Simulation summary

Compound, Symmetry, Case, Method, Remark, Result
orthorhombic SnInAgS4, "Imma, #74", free holes, r²SCAN with spin–orbit coupling, "The undoped crystal's own electrons and holes change the coefficient by 10 μV/K or more up to 10¹⁹ per cm³ at 900 K, and the second set's often at heavier doping and lower temperature too. Those values hang on the gap, and on giving electrons and holes the same relaxation time. r2SCAN usually makes a gap too narrow. HSE06 gives these bands a gap of 1.45 eV", highest power factor over relaxation time (300 K) 37 ×10¹⁰ W/(m K² s); highest power factor over relaxation time (600 K) 55 ×10¹⁰ W/(m K² s); highest power factor over relaxation time (900 K) 68 ×10¹⁰ W/(m K² s)
ThO2, Fm-3m, holes, HSE06 with spin–orbit coupling, -, highest power factor over relaxation time (300 K) 61 ×10¹⁰ W/(m K² s); highest power factor over relaxation time (600 K) 120 ×10¹⁰ W/(m K² s); highest power factor over relaxation time (900 K) 130 ×10¹⁰ W/(m K² s)
α-Sn2P2O7, P21/c, electrons, r²SCAN with spin–orbit coupling, -, "highest power factor over relaxation time (with a coefficient of at least 100 microvolt per K, 300 K) 8.4 ×10¹⁰ W/(m K² s)"
monoclinic SnZnCu2Te2Se2, "C2, #5", mobile electrons, HSE06 with spin–orbit coupling, -, highest power factor over relaxation time (300 K) 4.4 ×10¹⁰ W/(m K² s); highest power factor over relaxation time (600 K) 13 ×10¹⁰ W/(m K² s); highest power factor over relaxation time (900 K) 23 ×10¹⁰ W/(m K² s)
tetragonal BeLiAs, "P4/nmm, #129", free holes, r²SCAN with spin–orbit coupling, -, highest power factor over relaxation time (300 K) 18 ×10¹⁰ W/(m K² s); highest power factor over relaxation time (600 K) 44 ×10¹⁰ W/(m K² s); highest power factor over relaxation time (900 K) 74 ×10¹⁰ W/(m K² s)
Ba3BN3, P4/mmm, electrons, HSE06 with spin–orbit coupling, -, "highest power factor over relaxation time (with a coefficient of at least 100 microvolt per K, 300 K) 3.6 ×10¹⁰ W/(m K² s); highest power factor over relaxation time (with a coefficient of at least 100 microvolt per K, 600 K) 11 ×10¹⁰ W/(m K² s)"
orthorhombic Al2GeO4, "Ama2, #40", mobile electrons, r²SCAN with spin–orbit coupling, -, "highest power factor over relaxation time (with a coefficient of at least 100 microvolt per K, 300 K) 13 ×10¹⁰ W/(m K² s)"
cubic Ga4AsP3, "P-43m, #215", mobile electrons, HSE06 with spin–orbit coupling, -, highest power factor over relaxation time (300 K) 21 ×10¹⁰ W/(m K² s); highest power factor over relaxation time (600 K) 71 ×10¹⁰ W/(m K² s); highest power factor over relaxation time (900 K) 130 ×10¹⁰ W/(m K² s)
monoclinic BS2F3, "C2/c, #15", mobile electrons, r²SCAN with spin–orbit coupling, -, highest power factor over relaxation time (300 K) 14 ×10¹⁰ W/(m K² s); highest power factor over relaxation time (600 K) 27 ×10¹⁰ W/(m K² s); highest power factor over relaxation time (900 K) 32 ×10¹⁰ W/(m K² s)
MgSc2HfN4, P2/m, holes, HSE06 with spin–orbit coupling, -, highest power factor over relaxation time (300 K) 8.4 ×10¹⁰ W/(m K² s); highest power factor over relaxation time (600 K) 26 ×10¹⁰ W/(m K² s); highest power factor over relaxation time (900 K) 49 ×10¹⁰ W/(m K² s)
CaAuP, P63/mmc, electrons, r²SCAN with spin–orbit coupling, "The undoped crystal's own electrons and holes change the coefficient by 10 μV/K or more up to 10²⁰ per cm³ at 300 K, up to 10²¹ at 600 K and up to 10²¹ at 900 K, and the second set's often at heavier doping and lower temperature too. Those values hang on the overlap, and on giving electrons and holes the same relaxation time. r2SCAN can close a real gap", highest power factor over relaxation time (300 K) 24 ×10¹⁰ W/(m K² s); highest power factor over relaxation time (600 K) 56 ×10¹⁰ W/(m K² s); highest power factor over relaxation time (900 K) 75 ×10¹⁰ W/(m K² s)
cubic In4AsP3, "P-43m, #215", mobile electrons, HSE06 with spin–orbit coupling, -, highest power factor over relaxation time (300 K) 1.0 ×10¹⁰ W/(m K² s); highest power factor over relaxation time (600 K) 2.8 ×10¹⁰ W/(m K² s); highest power factor over relaxation time (900 K) 5.1 ×10¹⁰ W/(m K² s)
Ba3AlSb3, Cmce, holes, r²SCAN with spin–orbit coupling, "The undoped crystal's own electrons and holes change the coefficient by 10 μV/K or more up to 10¹⁸ per cm³ at 600 K and up to 10¹⁹ at 900 K, and the second set's often at heavier doping and lower temperature too. Those values hang on the gap, and on giving electrons and holes the same relaxation time. r2SCAN usually makes a gap too narrow. HSE06 gives these bands a gap of 0.80 eV", highest power factor over relaxation time (300 K) 9.4 ×10¹⁰ W/(m K² s); highest power factor over relaxation time (600 K) 19 ×10¹⁰ W/(m K² s); highest power factor over relaxation time (900 K) 23 ×10¹⁰ W/(m K² s)
α-caustic soda, -, mobile electrons, HSE06 with spin–orbit coupling, -, highest power factor over relaxation time (300 K) 3.0 ×10¹⁰ W/(m K² s); highest power factor over relaxation time (600 K) 8.2 ×10¹⁰ W/(m K² s); highest power factor over relaxation time (900 K) 15 ×10¹⁰ W/(m K² s)
triclinic Ba2ZnScB3O9, "P-1, #2", free holes, r²SCAN with spin–orbit coupling, "The holes are so heavy that they may hop rather than move in bands, which the calculation assumes", highest power factor over relaxation time (300 K) 4.3 ×10¹⁰ W/(m K² s); highest power factor over relaxation time (600 K) 5.0 ×10¹⁰ W/(m K² s); highest power factor over relaxation time (900 K) 5.2 ×10¹⁰ W/(m K² s)
triclinic Sb8Se9S3, "P-1, #2", mobile electrons, r²SCAN with spin–orbit coupling, "The undoped crystal's own electrons and holes change the coefficient by 10 μV/K or more up to 10¹⁸ per cm³ at 900 K, and the second set's often at heavier doping and lower temperature too. Those values hang on the gap, and on giving electrons and holes the same relaxation time. r2SCAN usually makes a gap too narrow. In the DFT code and without spin-orbit coupling, HSE06 gives these bands a gap of 1.48 eV", highest power factor over relaxation time (300 K) 8.7 ×10¹⁰ W/(m K² s); highest power factor over relaxation time (600 K) 18 ×10¹⁰ W/(m K² s); highest power factor over relaxation time (900 K) 25 ×10¹⁰ W/(m K² s)
Cu2MoSe4, I-42m, holes, r²SCAN with spin–orbit coupling, "The undoped crystal's own electrons and holes change the coefficient by 10 μV/K or more up to 10¹⁸ per cm³ at 900 K, and the second set's often at heavier doping and lower temperature too. Those values hang on the gap, and on giving electrons and holes the same relaxation time. r2SCAN usually makes a gap too narrow. HSE06 gives these bands a gap of 1.51 eV", highest power factor over relaxation time (300 K) 13 ×10¹⁰ W/(m K² s); highest power factor over relaxation time (600 K) 33 ×10¹⁰ W/(m K² s); highest power factor over relaxation time (900 K) 49 ×10¹⁰ W/(m K² s)
o-trizirconium tetranitride, -, mobile electrons, r²SCAN with spin–orbit coupling, -, highest power factor over relaxation time (300 K) 14 ×10¹⁰ W/(m K² s); highest power factor over relaxation time (600 K) 21 ×10¹⁰ W/(m K² s); highest power factor over relaxation time (900 K) 25 ×10¹⁰ W/(m K² s)
trigonal AlCaSiH, "P3m1, #156", free holes, HSE06 with spin–orbit coupling, -, "highest power factor over relaxation time (with a coefficient of at least 100 microvolt per K, 300 K) 2.8 ×10¹⁰ W/(m K² s); highest power factor over relaxation time (with a coefficient of at least 100 microvolt per K, 600 K) 12 ×10¹⁰ W/(m K² s)"
orthorhombic inverse perovskite Ca3SiO, "Pnma, #62", mobile electrons, HSE06 with spin–orbit coupling, -, highest power factor over relaxation time (600 K) 13 ×10¹⁰ W/(m K² s); highest power factor over relaxation time (900 K) 22 ×10¹⁰ W/(m K² s)
monoclinic La4N2S3, "C2/m, #12", free holes, HSE06 with spin–orbit coupling, -, highest power factor over relaxation time (600 K) 25 ×10¹⁰ W/(m K² s); highest power factor over relaxation time (900 K) 34 ×10¹⁰ W/(m K² s)
hexagonal SnAgSc, "P-62m, #189", free holes, r²SCAN with spin–orbit coupling, "The undoped crystal's own electrons and holes change the coefficient by 10 μV/K or more up to 10²¹ per cm³ at 300 K, up to 10²¹ at 600 K and up to 10²¹ at 900 K, and the second set's often at heavier doping and lower temperature too. Those values, of which some even have their sign reversed, hang on the overlap, and on giving electrons and holes the same relaxation time. r2SCAN can close a real gap. HSE06 gives these bands no gap", highest power factor over relaxation time (300 K) 0.92 ×10¹⁰ W/(m K² s); highest power factor over relaxation time (600 K) 5.1 ×10¹⁰ W/(m K² s); highest power factor over relaxation time (900 K) 12 ×10¹⁰ W/(m K² s)
Ba3SnTeS4, Cmcm, electrons, r²SCAN with spin–orbit coupling, -, highest power factor over relaxation time (300 K) 4.8 ×10¹⁰ W/(m K² s); highest power factor over relaxation time (600 K) 13 ×10¹⁰ W/(m K² s); highest power factor over relaxation time (900 K) 21 ×10¹⁰ W/(m K² s)
BaTiO3, C2221, electrons, r²SCAN with spin–orbit coupling, -, highest power factor over relaxation time (600 K) 14 ×10¹⁰ W/(m K² s); highest power factor over relaxation time (900 K) 27 ×10¹⁰ W/(m K² s)
orthorhombic calcium zirconium trioxide, -, mobile electrons, r²SCAN with spin–orbit coupling, -, "highest power factor over relaxation time (with a coefficient of at least 100 microvolt per K, 300 K) 12 ×10¹⁰ W/(m K² s)"
cubic Pb2K2O3, "I213, #199", mobile electrons, HSE06 with spin–orbit coupling, -, "highest power factor over relaxation time (with a coefficient of at least 100 microvolt per K, 300 K) 2.7 ×10¹⁰ W/(m K² s); highest power factor over relaxation time (with a coefficient of at least 100 microvolt per K, 600 K) 11 ×10¹⁰ W/(m K² s)"
rhombohedral NbCu3Te3Se, "R3m, #160", free holes, HSE06 with spin–orbit coupling, -, highest power factor over relaxation time (300 K) 4.8 ×10¹⁰ W/(m K² s); highest power factor over relaxation time (600 K) 16 ×10¹⁰ W/(m K² s); highest power factor over relaxation time (900 K) 28 ×10¹⁰ W/(m K² s)
Mg2CdZn2Se5, Imm2, holes, HSE06 with spin–orbit coupling, -, highest power factor over relaxation time (300 K) 6.2 ×10¹⁰ W/(m K² s); highest power factor over relaxation time (600 K) 13 ×10¹⁰ W/(m K² s); highest power factor over relaxation time (900 K) 23 ×10¹⁰ W/(m K² s)
tetragonal BeMgS2, "I-42d, #122", free holes, HSE06 with spin–orbit coupling, -, highest power factor over relaxation time (300 K) 18 ×10¹⁰ W/(m K² s); highest power factor over relaxation time (600 K) 51 ×10¹⁰ W/(m K² s); highest power factor over relaxation time (900 K) 73 ×10¹⁰ W/(m K² s)
monoclinic SnCdSbAs, "Cc, #9", free holes, r²SCAN with spin–orbit coupling, "The undoped crystal's own electrons and holes change the coefficient by 10 μV/K or more up to 10¹⁹ per cm³ at 300 K, up to 10¹⁹ at 600 K and up to 10²⁰ at 900 K, and the second set's often at heavier doping and lower temperature too. Those values, of which some even have their sign reversed, hang on the gap, and on giving electrons and holes the same relaxation time. r2SCAN usually makes a gap too narrow. HSE06 gives these bands a gap of 0.09 eV", "highest power factor over relaxation time (with a coefficient of at least 100 microvolt per K, 300 K) 4.3 ×10¹⁰ W/(m K² s); highest power factor over relaxation time (with a coefficient of at least 100 microvolt per K, 600 K) 18 ×10¹⁰ W/(m K² s); highest power factor over relaxation time (with a coefficient of at least 100 microvolt per K, 900 K) 38 ×10¹⁰ W/(m K² s)"
rhombohedral C3S, -, free holes, r²SCAN with spin–orbit coupling, -, highest power factor over relaxation time (300 K) 8.5 ×10¹⁰ W/(m K² s); highest power factor over relaxation time (600 K) 7.7 ×10¹⁰ W/(m K² s); highest power factor over relaxation time (900 K) 6.1 ×10¹⁰ W/(m K² s)
Rb2Se2, P-62m, holes, r²SCAN with spin–orbit coupling, "The undoped crystal's own electrons and holes change the coefficient by 10 μV/K or more up to 10¹⁹ per cm³ at 900 K, and the second set's often at heavier doping and lower temperature too. Those values hang on the gap, and on giving electrons and holes the same relaxation time. r2SCAN usually makes a gap too narrow. HSE06 gives these bands a gap of 1.74 eV", highest power factor over relaxation time (300 K) 10 ×10¹⁰ W/(m K² s); highest power factor over relaxation time (600 K) 22 ×10¹⁰ W/(m K² s); highest power factor over relaxation time (900 K) 27 ×10¹⁰ W/(m K² s)